First-principles data

We ran r²SCAN + spin-orbit coupling on p-type conduction in TlIn3F10 [Pmma, No. 51] (remark: The holes are so heavy that they may hop rather than move in bands, which the calculation assumes) and found that its Seebeck coefficient at 600 K (doping 1e+18 per cm³) is 802 μV/K, its Seebeck coefficient at 600 K (doping 1e+19 per cm³) is 604 μV/K, its Seebeck coefficient at 600 K (doping 1e+20 per cm³) is 405 μV/K and its Seebeck coefficient at 600 K (doping 1e+21 per cm³) is 204 μV/K.
When p-type conduction in Ge7Si25 [P1, No. 1] is calculated with HSE06 + spin-orbit coupling, the Seebeck coefficient at 600 K (doping 1e+18 per cm³) is 560 μV/K, the Seebeck coefficient at 600 K (doping 1e+19 per cm³) is 363 μV/K, the Seebeck coefficient at 600 K (doping 1e+20 per cm³) is 183 μV/K and the Seebeck coefficient at 600 K (doping 1e+21 per cm³) is 63 μV/K.
We ran r²SCAN + spin-orbit coupling on p-type conduction in Li3Ag2Ge3 [Pn-3m, No. 224] (remark: The undoped crystal's own electrons and holes change the coefficient by 10 μV/K or more up to 10²¹ per cm³ at 300 K, up to 10²¹ at 600 K and up to 10²¹ at 900 K, and the second set's often at heavier doping and lower temperature too. Those values, of which some even have their sign reversed, hang on the overlap, and on giving electrons and holes the same relaxation time. r2SCAN can close a real gap. HSE06 gives these bands no gap) and found that its Seebeck coefficient at 600 K (doping 1e+18 per cm³) is -19 μV/K, its Seebeck coefficient at 600 K (doping 1e+19 per cm³) is -19 μV/K, its Seebeck coefficient at 600 K (doping 1e+20 per cm³) is -17 μV/K and its Seebeck coefficient at 600 K (doping 1e+21 per cm³) is 8 μV/K.
When holes in CuIn2AsS2 [I-4m2] is calculated with r²SCAN + spin-orbit coupling (remark: The undoped crystal's own electrons and holes change the coefficient by 10 μV/K or more up to 10¹⁹ per cm³ at 300 K, up to 10²⁰ at 600 K and up to 10²⁰ at 900 K, and the second set's often at heavier doping and lower temperature too. Those values, of which some even have their sign reversed, hang on the overlap, and on giving electrons and holes the same relaxation time. r2SCAN can close a real gap), the Seebeck coefficient at 600 K (doping 1e+18 per cm³) is -47 μV/K, the Seebeck coefficient at 600 K (doping 1e+20 per cm³) is 202 μV/K and the Seebeck coefficient at 600 K (doping 1e+21 per cm³) is 132 μV/K.
When p-type conduction in Zr2TeS3 [C2/m, No. 12] is calculated with HSE06 + spin-orbit coupling, the Seebeck coefficient at 600 K (doping 1e+18 per cm³) is 254 μV/K, the Seebeck coefficient at 600 K (doping 1e+19 per cm³) is 310 μV/K and the Seebeck coefficient at 600 K (doping 1e+20 per cm³) is 141 μV/K.
We ran r²SCAN + spin-orbit coupling on conduction electrons in AlVMoO7 [Pnma, No. 62] and found that its Seebeck coefficient at 600 K (doping 1e+18 per cm³) is -751 μV/K, its Seebeck coefficient at 600 K (doping 1e+19 per cm³) is -553 μV/K, its Seebeck coefficient at 600 K (doping 1e+20 per cm³) is -353 μV/K and its Seebeck coefficient at 600 K (doping 1e+21 per cm³) is -145 μV/K.
We ran HSE06 + spin-orbit coupling on electrons in Ru2SeS3 [P21] and found that its Seebeck coefficient at 600 K (doping 1e+18 per cm³) is -458 μV/K, its Seebeck coefficient at 600 K (doping 1e+19 per cm³) is -264 μV/K and its Seebeck coefficient at 600 K (doping 1e+20 per cm³) is -100 μV/K.
When electrons in SrAl2S4 [Cccm] is calculated with HSE06 + spin-orbit coupling, the Seebeck coefficient at 600 K (doping 1e+18 per cm³) is -618 μV/K, the Seebeck coefficient at 600 K (doping 1e+19 per cm³) is -421 μV/K, the Seebeck coefficient at 600 K (doping 1e+20 per cm³) is -231 μV/K and the Seebeck coefficient at 600 K (doping 1e+21 per cm³) is -78 μV/K.
We ran HSE06 + spin-orbit coupling on conduction electrons in Sr4P2Te [Fd-3m, No. 227] and found that its Seebeck coefficient at 600 K (doping 1e+18 per cm³) is -478 μV/K, its Seebeck coefficient at 600 K (doping 1e+19 per cm³) is -284 μV/K and its Seebeck coefficient at 600 K (doping 1e+20 per cm³) is -118 μV/K.
We ran r²SCAN + spin-orbit coupling on p-type conduction in K2P2S6 [Immm, No. 71] and found that its Seebeck coefficient at 600 K (doping 1e+18 per cm³) is 685 μV/K, its Seebeck coefficient at 600 K (doping 1e+19 per cm³) is 487 μV/K, its Seebeck coefficient at 600 K (doping 1e+20 per cm³) is 289 μV/K and its Seebeck coefficient at 600 K (doping 1e+21 per cm³) is 103 μV/K.
When conduction electrons in Sn2OF2 [C2/m, No. 12] is calculated with r²SCAN + spin-orbit coupling, the Seebeck coefficient at 600 K (doping 1e+18 per cm³) is -608 μV/K, the Seebeck coefficient at 600 K (doping 1e+19 per cm³) is -412 μV/K, the Seebeck coefficient at 600 K (doping 1e+20 per cm³) is -232 μV/K and the Seebeck coefficient at 600 K (doping 1e+21 per cm³) is -102 μV/K.
We ran r²SCAN + spin-orbit coupling on p-type conduction in Cs2U2O7 [C2/m, No. 12] (remark: The undoped crystal's own electrons and holes change the coefficient by 10 μV/K or more up to 10¹⁸ per cm³ at 900 K, and the second set's often at heavier doping and lower temperature too. Those values hang on the gap, and on giving electrons and holes the same relaxation time. r2SCAN usually makes a gap too narrow. HSE06 gives these bands a gap of 2.96 eV) and found that its Seebeck coefficient at 600 K (doping 1e+18 per cm³) is 692 μV/K, its Seebeck coefficient at 600 K (doping 1e+19 per cm³) is 494 μV/K, its Seebeck coefficient at 600 K (doping 1e+20 per cm³) is 297 μV/K and its Seebeck coefficient at 600 K (doping 1e+21 per cm³) is 110 μV/K.